First-principles data

TaIr₃Ga₂ [P4/mmm], at 5 GPa by r2SCAN -> volume 14 Å³/atom